vdW-DF-cx run on trigonal potassium rhodium sulfide KRhS2 [P-3m1, trigonal] finished: orientationally averaged effective hole mass (harmonic average) = 1.294 m₀
r2SCAN run on MgZnCdS3 [P1] finished: orientationally averaged effective hole mass (harmonic average) = 0.505 m₀, shear modulus (VRH average) = 23.22 GPa, E_VRH = 62.28 GPa, polycrystalline Poisson's ratio ν (Hill average) = 0.341, longitudinal wave velocity of the polycrystalline aggregate = 5.115 km/s
SG4 run on ZnTe [F-43m], +2.25% shear strain between [110] and [001] finished: orientationally averaged effective hole mass (harmonic average) = 0.199 m₀, strain energy = 1.353 meV atom⁻¹, shear stress = 0.702 GPa; vs expt.: unstrained ZnTe (F-43m): hole mass = 0.6 m_e (300 K)
r2SCAN run on monoclinic Cd2KCsAsP [C2/m, monoclinic] finished: orientationally averaged effective hole mass (harmonic average) = 0.097 m₀, highest Γ-point phonon frequency of the simulation cell = 284.2 1/cm, E_mix (ref. CsKCd2P2 and CsKCd2As2, both P-3m1) = 1.312 meV atom⁻¹